Calculations on hafnium titanium aluminum nitride (HfTi₂AlN) (P4/mmm, tetragonal) with r2SCAN meta-GGA yield a Vzz(N) of 1.67 ×10²¹ V/m², an EFG asymmetry parameter η at the N site of 0.02, an absolute value of the nuclear quadrupole coupling constant of nitrogen of 0.826 MHz and a highest zero-field quadrupole resonance frequency of the N nuclei of 0.623 MHz.
With r2SCAN meta-GGA, we obtain for HfCo₂SiB (I4mm, tetragonal) a Vzz(Hf) of -9.88 ×10²¹ V/m², an EFG asymmetry parameter η at the Hf site of 0.00, an absolute value of the nuclear quadrupole coupling constant of hafnium of 805 MHz, a highest zero-field quadrupole resonance frequency of the Hf nuclei of 172 MHz, a Vzz(Co) of -0.91 ×10²¹ V/m² and an EFG asymmetry parameter η at the Co site of 0.55.
With r2SCAN meta-GGA, we obtain for hafnium niobium silicide (HfNbSi) (P4/nmm, tetragonal) a Vzz(Hf) of -16.1 ×10²¹ V/m², an EFG asymmetry parameter η at the Hf site of 0.00, an absolute value of the nuclear quadrupole coupling constant of hafnium of 1313 MHz, a highest zero-field quadrupole resonance frequency of the Hf nuclei of 281 MHz, a Vzz(Nb) of -2.04 ×10²¹ V/m² and an EFG asymmetry parameter η at the Nb site of 0.00.
Calculations on CsAlThSe4 (P21/m) with r2SCAN+rVV10 yield a Vzz(Cs) of 4.97 ×10²¹ V/m², an EFG asymmetry parameter η at the Cs site of 0.40, an absolute value of the nuclear quadrupole coupling constant of cesium of 0.412 MHz, a highest zero-field quadrupole resonance frequency of the Cs nuclei of 0.087 MHz, a Vzz(Al) of -1.09 ×10²¹ V/m² and an EFG asymmetry parameter η at the Al site of 0.73.
Calculations on MoCr2Pt8 (C2/m) with r2SCAN meta-GGA yield a Vzz(Mo) of 1.06 ×10²¹ V/m², an absolute value of the nuclear quadrupole coupling constant of molybdenum of 0.565 MHz, a highest zero-field quadrupole resonance frequency of the Mo nuclei of 0.164 MHz and a Vzz(Cr) of -1.30 ×10²¹ V/m².
Calculations on CuPt2Se4 (P2/m) with r2SCAN meta-GGA yield a Vzz(Cu) of -1.99 ×10²¹ V/m², an EFG asymmetry parameter η at the Cu site of 0.61, an absolute value of the nuclear quadrupole coupling constant of copper of 10.6 MHz and a highest zero-field quadrupole resonance frequency of the Cu nuclei of 5.62 MHz.
Calculations on TlYSeS (P63mc) with r2SCAN+rVV10 yield a Vzz(Tl) of -7.92 ×10²¹ V/m², an EFG asymmetry parameter η at the Tl site of 0.00, a Vzz(Y) of 1.41 ×10²¹ V/m², an EFG asymmetry parameter η at the Y site of 0.00, a Vzz(Se) of 3.05 ×10²¹ V/m² and an EFG asymmetry parameter η at the Se site of 0.00.
With r2SCAN meta-GGA, we obtain for rubidium platinum fluoride (RbPtF₆) (P-1, triclinic) a Vzz(Rb) of -2.24 ×10²¹ V/m², an EFG asymmetry parameter η at the Rb site of 0.75, an absolute value of the nuclear quadrupole coupling constant of rubidium of 7.24 MHz and a highest zero-field quadrupole resonance frequency of the Rb nuclei of 3.95 MHz.
Calculations on palladium chromium selenide (PdCr₂Se₄) (Fd-3m, cubic) with r2SCAN meta-GGA yield a Vzz(Pd) of 0.00 ×10²¹ V/m², a Vzz(Cr) of -0.83 ×10²¹ V/m², an EFG asymmetry parameter η at the Cr site of 0.00, an absolute value of the nuclear quadrupole coupling constant of chromium of 3.00 MHz, a highest zero-field quadrupole resonance frequency of the Cr nuclei of 1.50 MHz and a Vzz(Se) of 8.77 ×10²¹ V/m².
Calculations on mercury beryllium selenide (HgBeSe₂) (Pna2₁, orthorhombic) with r2SCAN meta-GGA yield a Vzz(Be) of 0.049 ×10²¹ V/m², an EFG asymmetry parameter η at the Be site of 0.12 and an absolute value of the nuclear quadrupole coupling constant of beryllium of 0.063 MHz.
Calculations on lanthanum gold aluminum germanide (La₂Au₃Al₄Ge) (P-4m2, tetragonal) with r2SCAN meta-GGA yield a Vzz(La) of -5.97 ×10²¹ V/m², an EFG asymmetry parameter η at the La site of 0.87, an absolute value of the nuclear quadrupole coupling constant of lanthanum of 29.8 MHz, a highest zero-field quadrupole resonance frequency of the La nuclei of 5.85 MHz, a Vzz(Ge) of -12.5 ×10²¹ V/m² and an EFG asymmetry parameter η at the Ge site of 0.00.
With r2SCAN+rVV10, we obtain for yttrium silver uranium selenide (Y₂Ag₂USe₆) (P-1, triclinic) a Vzz(Ag) of -7.59 ×10²¹ V/m², an EFG asymmetry parameter η at the Ag site of 0.71, a Vzz(Y) of 2.05 ×10²¹ V/m² and an EFG asymmetry parameter η at the Y site of 0.46.